With r2SCAN, we obtain for Al2Au4ScY (R-3m, No. 166) a density of states at the Fermi level of 0.37 per eV per atom.

Calculations on La2Rh3PtP4 (P-4m2) with r2SCAN yield a density of states at the Fermi level of 0.45 per eV per atom.

Calculations on Pd3La2 (Cmce, No. 64) with r2SCAN yield a density of states at the Fermi level of 0.61 per eV per atom.

With r2SCAN, we obtain for Cu4InP10 (R3m) a density of states at the Fermi level of 0.31 per eV per atom.

Calculations on IrCo2Ti3 (P4/mmm, No. 123) with r2SCAN yield a density of states at the Fermi level of 0.65 per eV per atom.

With r2SCAN+rVV10, we obtain for Y4SiTe3 (Cmmm, No. 65) a density of states at the Fermi level of 0.39 per eV per atom.

With r2SCAN+rVV10, we obtain for Mn2AgGeTe4 (I-42m, No. 121) a density of states at the Fermi level of 0.041 per eV per atom.

Calculations on Ti4GeC2S (P-6m2, No. 187) with r2SCAN yield a density of states at the Fermi level of 0.41 per eV per atom.

With r2SCAN, we obtain for InMg5 (Cm, No. 8) a density of states at the Fermi level of 0.36 per eV per atom.

Calculations on Sr2Ag6Al3 (R-3c) with r2SCAN yield a density of states at the Fermi level of 0.34 per eV per atom.

Calculations on SrPt2SbAs (P4/nmm) with r2SCAN yield a density of states at the Fermi level of 0.53 per eV per atom.

Calculations on Fe5Ni6Zn (Immm) with r2SCAN yield a density of states at the Fermi level of 0.57 per eV per atom.

With r2SCAN+rVV10, we obtain for Sn6PoSe5 (C2/m, No. 12) a density of states at the Fermi level of 0.002 per eV per atom.

With r2SCAN, we obtain for Fe5Co3 (P4/mmm) a density of states at the Fermi level of 0.35 per eV per atom.

Calculations on Mg4CuZn2 (R-3m) with r2SCAN yield a density of states at the Fermi level of 0.32 per eV per atom.

Calculations on Mo8W3 (C2/m, No. 12) with r2SCAN yield a density of states at the Fermi level of 0.50 per eV per atom.